Simulation summary

When Ba4Te3S (Pmmm) is calculated with r²SCAN+rVV10, the mean Bader basin volume (Ba) is 29.4 Å³, the mean Bader basin volume (Te) is 54.6 Å³ and the mean Bader basin volume (S) is 43.1 Å³. We ran r2SCAN on Zn3Al4 (P6/mmm) and found that its mean Bader basin volume (Zn) is 15.7 Å³ and its mean Bader basin volume (Al) is 15.7 Å³. When Y2CoZn2 (C2/m) is calculated with r2SCAN, the mean Bader basin volume (Y) is 17.4 Å³, the mean Bader basin volume (Co) is 20.3 Å³ and the mean Bader basin volume (Zn) is 23.1 Å³. When Zr2TaZn (P4/mmm) is calculated with r2SCAN, the mean Bader basin volume (Zr) is 16.7 Å³, the mean Bader basin volume (Ta) is 24.0 Å³ and the mean Bader basin volume (Zn) is 20.4 Å³. We ran r2SCAN on Ta6IrSb (Pm-3) and found that its mean Bader basin volume (Ta) is 16.0 Å³, its mean Bader basin volume (Ir) is 23.5 Å³ and its mean Bader basin volume (Sb) is 22.1 Å³. When HgZnTe2 (Pna21) is calculated with r²SCAN+rVV10, the mean Bader basin volume (Hg) is 29.1 Å³, the mean Bader basin volume (Zn) is 17.0 Å³ and the mean Bader basin volume (Te) is 39.3 Å³. We ran r²SCAN+rVV10 on Sr2(C2HO4)2(C2O4)·2H2O (P21/c) and found that its mean Bader basin volume (Sr) is 16.6 Å³, its mean Bader basin volume (H) is 1.5 Å³, its mean Bader basin volume (C) is 5.1 Å³ and its mean Bader basin volume (O) is 16.1 Å³. When Cu2FeIrO4 (P-3m1) is calculated with r²SCAN+U, the mean Bader basin volume (Cu) is 15.4 Å³, the mean Bader basin volume (Fe) is 7.9 Å³, the mean Bader basin volume (Ir) is 13.3 Å³ and the mean Bader basin volume (O) is 10.8 Å³.